[OFR2] ordered CaS0.5Se0.5 (R-3m): volume = 23.8 Å3/atom
[r²SCAN] Ag2F3 (C2/c): Ag 4d PDOS per atom integrated over occupied states = 9.6, silver 4d band centre (filled states only, valence band top at zero) = -1.69 eV, F 2p PDOS per atom integrated over occupied states = 5.7, fluorine 2p band centre (filled states only, valence band top at zero) = -3.76 eV
[r²SCAN] AcLiPt2Sn2 (P-3m1): ε2 at 0.5 eV excluding the intraband (Drude) term = 38, ε2 at 0.75 eV excluding the intraband (Drude) term = 21, ε2 at 1 eV excluding the intraband (Drude) term = 23, ε2 at 1.25 eV excluding the intraband (Drude) term = 14, ε2 at 1.5 eV excluding the intraband (Drude) term = 21, ε2 at 2 eV excluding the intraband (Drude) term = 11
[rMS-RPBEl] Al2GaMg2(001) (P2/m), 13.8 Å thick film: E_vac − EF = 4.03 eV